Calculated properties

| formula | symmetry | case | method | result |
|---|---|---|---|---|
| wurtzite-derived Mg2PN3 | - | Mg-site Cu | r²SCAN with HSE06 band edges | number of unpaired spins in charge state +1 0.00; number of unpaired spins in charge state 0 1; number of unpaired spins in charge state -1 0.00 |
| CaLaCd | I4mm | - | DFT (PBEsol) | density 5.150 g/cc; mean NN distance 3.263 Å; cell parameter a 3.673 Å; cell parameter along the c axis 13.93 Å; average distance from the Cd site to its 8 nearest neighbors 3.274 Å |